At the r²SCAN+U, harmonic level, cubic BiCu3Co4O12 (Im-3) shows a softest zone-centre optic mode frequency (r²SCAN+U, negative when imaginary) of 87 cm^-1, a r2SCAN+U wavenumber of the highest optical mode at Γ excluding the non-analytical term of 683 cm^-1, a r2SCAN+U frequency of the lowest cell-doubling zone-boundary phonon (imaginary modes listed as negative) of 76 cm^-1, a r2SCAN+U most negative phonon frequency (0 if no imaginary modes) of 0 cm^-1, a maximum phonon frequency ω_max calculated with r²SCAN+U of 690 cm^-1 and an average phonon frequency (r2SCAN+U) of 407 cm^-1.
At the harmonic phonons (r²SCAN+U, with PBEsol+U's Born charges) level, Mg3Fe2O7 (Cmc21) (element: Mg) shows a softest zone-centre optic mode frequency (r²SCAN+U, negative when imaginary) of 96 cm^-1, a r2SCAN+U wavenumber of the highest optical mode at Γ excluding the non-analytical term of 657 cm^-1, a r2SCAN+U frequency of the lowest cell-doubling zone-boundary phonon (imaginary modes listed as negative) of 71 cm^-1, a r2SCAN+U most negative phonon frequency (0 if no imaginary modes) of 0 cm^-1, a maximum phonon frequency ω_max calculated with r²SCAN+U of 702 cm^-1 and an average phonon frequency (r2SCAN+U) of 374 cm^-1.
At the harmonic phonons (r²SCAN+U, with PBEsol+U's Born charges) level, tetragonal Cs3CoBr5 (I4/mcm) shows a softest zone-centre optic mode frequency (r²SCAN+U, negative when imaginary) of 21 cm^-1, a r2SCAN+U wavenumber of the highest optical mode at Γ excluding the non-analytical term of 243 cm^-1, a r2SCAN+U frequency of the lowest cell-doubling zone-boundary phonon (imaginary modes listed as negative) of 17 cm^-1, a r2SCAN+U most negative phonon frequency (0 if no imaginary modes) of 0 cm^-1, a maximum phonon frequency ω_max calculated with r²SCAN+U of 253 cm^-1 and an average phonon frequency (r2SCAN+U) of 80 cm^-1.